{"compound": "CoPdSb2", "space_group": "P-3m1", "method": "r2SCAN+rVV10", "volume of the unit cell [Å³]": 73.12, "number of atoms in the cell": 4}
{"compound": "CsPdBr3", "space_group": "C2/m", "method": "SevenNet-0 (machine-learned potential)", "remark": "doubtful: it relaxed to a cell whose proportions differ from the given one's by over 8%", "volume of the unit cell (20 atoms) [Å³]": 804.7}
{"compound": "Hf2N2O", "space_group": "Cm", "method": "DFT-PBEsol", "volume of the unit cell [Å³]": 348.7, "number of formula units Z": 6, "volume per atom [Å³]": 11.62}
{"compound": "CdHgSe2", "space_group": "P3m1", "method": "SevenNet-l3i5+D3(BJ) (machine-learned potential)", "volume of the unit cell [Å³]": 116.8, "number of formula units Z": 1}
{"compound": "V6Cr4MoIn", "space_group": "Immm", "method": "DFT-PBEsol", "volume of the unit cell (Z = 2) [Å³]": 313.6}
{"compound": "Zr3Co2Ni2Si5", "space_group": "Pmm2", "method": "DFT-PBE", "volume of the unit cell [Å³]": 189.0, "number of formula units Z": 1}
{"compound": "Sc2BiSe", "space_group": "Pmmn", "method": "PET-MAD-S 1.6 (machine-learned potential)", "volume of the unit cell (8 atoms) [Å³]": 188.8, "volume per atom [Å³]": 23.60}
{"compound": "Re2AlB2", "space_group": "Cmmm", "method": "PET-OMat-S (machine-learned potential)", "volume of the unit cell [Å³]": 107.6, "number of formula units Z": 2}
{"compound": "ScCo2Sb", "space_group": "Fm-3m", "method": "DFT (r2SCAN)", "volume of the unit cell (Z = 4) [Å³]": 236.2, "volume per atom [Å³]": 14.76}
{"compound": "NaCo(CO3)(PO4)", "space_group": "P21", "method": "r2SCAN+U", "volume of the unit cell (Z = 2) [Å³]": 273.9, "volume per atom [Å³]": 12.45}
{"compound": "rhombohedral boron nitride", "method": "rev-vdW-DF2", "volume of the unit cell (hexagonal axes) [Å³]": 53.41, "number of atoms in the cell": 6, "volume per atom [Å³]": 8.902}
{"compound": "InBi3Ta4O16", "space_group": "P1", "method": "DFT-PBEsol", "volume of the unit cell [Å³]": 312.8, "number of atoms in the cell": 24}
{"compound": "KSbSTe", "space_group": "Pmm2", "method": "rVV10", "volume of the unit cell (Z = 3) [Å³]": 380.5}
{"compound": "Ir2ZnAl", "space_group": "P4/mmm", "method": "DFT (LDA)", "volume of the unit cell [Å³]": 52.02, "number of atoms in the cell": 4}
{"compound": "AgAu4Sn", "space_group": "P-6m2", "method": "DFT-PBEsol", "volume of the unit cell [Å³]": 109.3, "number of formula units Z": 1, "volume per atom [Å³]": 18.22}
{"compound": "L10 PdPt", "method": "PET-OMAD-S (machine-learned potential)", "volume of the unit cell (2 atoms) [Å³]": 29.42, "volume per atom [Å³]": 14.71}